Computed values

compound, symmetry, method, volume scaling exponent of the magnetic moment, inverse volume compressibility [GPa]
Ti6PdBi, "Pm-3, no. 200", DFT (r2SCAN), 12.2, 115
YCoNiSi2, "I-4m2, no. 119", DFT (r2SCAN), 0.98, 144
MoMnNi2, "I4/mmm, no. 139", DFT (r2SCAN), 1.62, 190
Co3Pd5, "P4/mmm, no. 123", DFT (r2SCAN), 0.10, 178
MgMnSnF6, "P312, no. 149", r2SCAN+U, 0.00, 67.4
Fe2Ni3Pd3, "Pmmm, no. 47", DFT (r2SCAN), 0.36, 195